Y2ZrO5 in Pnma / r²SCAN / mean electron mass 0.79 electron masses
KAg<sub>2</sub>Be<sub>2</sub>F<sub>7</sub> in R32 / r²SCAN / electron mass (in the ab plane) 0.75 m_e / electron mass (along c) 1.7 m_e